* Ca3BN3 (P4/mmm), La on Ca's site, site 1a at 0 0 0, in the growth that favours it most: r2SCAN with HSE06 band edges (remark: further charges may be stable) charge-state +1 formation energy (EF at the VB maximum) -0.99 eV
* AuRuMo (I4mm): r2SCAN lowest optical-branch frequency at the BZ center (negative for an imaginary mode) 97.16 cm^-1
* sinoite (disilicon dinitride oxide): optB86b-vdW net magnetic moment μ 0.00 μB/atom
* BaSn2O3 (Pnna), neutral Sn interstitial, 24-atom cell: M06-SX calculated maximum bandgap in the neighbourhood of the Fermi energy 1.190 eV, calculated E_gap (HOMO-LUMO) 1.190 eV
* Pt2KF11 (Ibam): r2SCAN average volume per atom 17.1 Å3/atom
* calcium ferrite-type magnesium aluminium oxide, Al self-interstitial: r2SCAN with HSE06 band edges (remark: further charges may be stable) zero-phonon line for hole capture in charge state +2 4.75 eV, reorganization energy for hole capture by the q = +2 defect 1.95 eV, ⟨ħω⟩ (h⁺ capture, initial q = +2) 71 meV, Huang–Rhys factor S (lower bound, hole capture, q = +2) 27.6, classical hole capture barrier from the configuration coordinate diagram (initial charge +2) 1.01 eV, photoluminescence peak energy for radiative recombination of a valence-band hole with the defect in charge state +2 2.80 eV
* Hg3Mg3S4Se2 (P3m1): PBEsol lowest optical-branch frequency at the BZ center (negative for an imaginary mode) 18.05 cm^-1
* CaMn2HfO6 (R3): r2SCAN+U bulk modulus 147 GPa